NpY2Cs3S6 in C2/m by r2SCAN+rVV10 -> shortest Y–S distance 2.77 angstrom, shortest Np–S distance 2.83 angstrom, shortest Cs–S distance 3.44 angstrom
NaScRuH6 in F-43m by WC -> hole effective mass (harmonic mean over directions) 5.386 m0
CuLaO2 in P6_3/mmc by GW (G₀W₀@r2SCAN) -> quasiparticle weight at the valence band maximum 0.68, QP weight at the CBM 0.80
Sr3IO7 in Cm by r2SCAN -> conduction-band density-of-states effective mass 20 m0, effective density of states in the conduction band at 300 K 2.3e+21 per cm³, separation between the lowest conduction band and the next one of the same spin 1.29 eV, hole effective mass 10 m0, density-of-states mass md* for holes 7.4 m0, valence band effective density of states Nv at 300 K 5.1e+20 per cm³
NbCsN2 in Fd-3m by PBEsol -> formation energy from the elements -0.89 eV per atom
MgO(100) (Fm-3m) on a Rh2S3(001) (Pbcn) substrate, fit 2 by r2SCAN+rVV10 -> work of separation per unit area 0.424 J/m², shortest interatomic distance across the interface 2.55 angstrom, potential step due to the interface dipole -0.665 eV
Cd2MgTe3 in Cc, Mg-site Al (AlMg) by HSE06 -> ε(+1/0) − Ev 2.12 eV, Ec − ε(+1/0) 0.02 eV
ordered Na0.5Li1.5RhO3 in C2/m by r2SCAN -> (ρλ)_max (worst transport axis) 138 ×10⁻¹⁶ Ω m², current spin polarisation P -100 %